| crystal | space group | case | measured | method | remark | calculated band gap Eg [eV] |
|---|---|---|---|---|---|---|
| TaNi2As2 | No. 164 | - | - | HSE06 | - | 0.0 |
| K2CdGeSe3S | No. 3 | - | - | PBEsol | - | 1.8 |
| Cs3Sm2HoTe6 | No. 12 | - | - | r2SCAN+rVV10 | 4f levels left out | 1.5 |
| LaAuO2 | No. 166 | +0.5% biaxial strain in the (0001) plane | - | r²SCAN | - | 2.8 |
| YTaGe | No. 129 | - | - | r²SCAN | - | 0.0 |
| Ti3Au2In3 | No. 189 | - | - | r²SCAN | - | 0.0 |
| C20H32Ag2N6O6P2 | No. 2 | - | - | r2SCAN+rVV10 | - | 2.6 |
| Heusler HfPd2Sn (110) surface | No. 225 | 6.9 Å film | - | r²SCAN | - | 0.0 |
| VRh | P4/mmm | -1% uniaxial strain along [100] | - | HSE06 | - | 0.0 |
| Fe2PoBr8 | No. 12 | - | - | HSE06 | - | 2.1 |
| SrBi2O6 | No. 162 | - | band gap 1.93 eV (PbSb2O6 type) | r²SCAN | - | 1.7 |
| ErY2CuO6 | No. 12 | - | - | r²SCAN | 4f levels left out | 1.2 |